Computed values

SCAN run on Mg2NiLi in Fm-3m finished: volume of the conventional unit cell (16 atoms) = 249.2 Å³, volume per atom = 15.58 Å³
DFT-r2SCAN run on RuCu2AlSi in I4mm finished: conventional cell volume (Z = 2) = 122.9 Å³
MACE-MPA-0 (machine-learned potential) run on GaBi in R-3m finished: cell volume (hexagonal axes) = 163.6 Å³, number of formula units Z = 3, volume per atom = 27.27 Å³
r2SCAN+rVV10 run on Rb2AgPS4 in P-1 finished: cell volume V = 426.1 Å³, number of formula units Z = 2
DFT-PBE run on WZ InP finished: unit cell volume = 105.4 Å³, number of atoms in the cell = 4, volume per atom = 26.34 Å³
DFT (LDA) run on GeSi2O6 in C2 finished: unit cell volume = 211.7 Å³, number of formula units Z = 2
DFT (LDA) run on Nb5VN6 in P-6 finished: unit cell volume = 128.4 Å³, number of formula units Z = 1
DFT-r2SCAN run on Ag2HgGeS4 in I-42m finished: unit cell volume (Z = 2) = 370.4 Å³